The (11-23) surface of LaY2B6 in R-3m was studied in r2SCAN, where its surface energy equals 1.4 J/m2.